Computed values

formula, space group, method, unit-cell volume [Å³], number of atoms in the cell
CuPt, "Pmma, No. 51", SevenNet-l3i5 (machine-learned potential), 55.27, 4